Calculated properties

With r2SCAN+rVV10, we obtain for Tl2BaTcBr8 in P2/m, no. 10 an average electron effective mass of 8.20 m_0.